Within hybrid DFT (HSE06), Fr2CuAgTiSe4 (C222) is found to have a lowest Γ-point phonon frequency excluding acoustic modes (imaginary reported as negative) of 17.75 1/cm.
barium zirconium oxide (BaZrO3) (#65) was studied in DFT (PBEsol), where its lowest Γ-point phonon frequency excluding acoustic modes (imaginary reported as negative) equals 62.01 1/cm.
Within DFT (PBEsol), the Sr-Hg-Ga compound SrHg3Ga (#107) (+0.75% [100] uniaxial strain) is found to have a lowest Γ-point phonon frequency excluding acoustic modes (imaginary reported as negative) of 23.20 1/cm.
CaGeSeO6 (#149) was studied in DFT (r2SCAN), where its lowest Γ-point phonon frequency excluding acoustic modes (imaginary reported as negative) equals 192.4 1/cm, its average high-frequency dielectric constant equals 3.398, its orientationally averaged refractive index in the long-wavelength limit equals 1.843 and its optical anisotropy Δn (n_e − n_o) equals -0.174.
HgZnS2 (Pmn21) was studied in DFT (r2SCAN), where its lowest Γ-point phonon frequency excluding acoustic modes (imaginary reported as negative) equals 22.62 1/cm and its average lattice thermal conductivity at 300 K equals 1.549 W m-1 K-1.
Within PET-MAD-S 1.6 (machine-learned potential), Li4SrSb2 (R-3m) is found to have a lowest Γ-point phonon frequency excluding acoustic modes (imaginary reported as negative) of 64.72 1/cm.
ordered Cd0.5Hg0.5O (#166) was studied in DFT (r2SCAN), where its lowest Γ-point phonon frequency excluding acoustic modes (imaginary reported as negative) equals 87.36 1/cm.
Hg2Br3I (Cm) (at 0.5 GPa) was studied in r²SCAN+D3(BJ), where its lowest Γ-point phonon frequency excluding acoustic modes (imaginary reported as negative) equals 15.38 1/cm.